Simulation summary

| Formula | Symmetry | Case | Method | Calculated band gap in the cell [eV] |
|---|---|---|---|---|
| Ag₃AsS₄ | Pmn2₁ | - | HSE06, with r2SCAN's spin-orbit correction | 1.70 |
| LiBa₃Sc₂GaAs₂O₅ | I4̄m2 | light: sun, lifetime: 1, gap: G0W0, bands: semilocal | G₀W₀@r2SCAN, with r2SCAN's spin-orbit correction | 1.73 |